[EAM (force field)] Mg2NiCu (Fm-3m, no. 225): lowest optical-branch frequency at the BZ center (negative for an imaginary mode) = 140.8 1/cm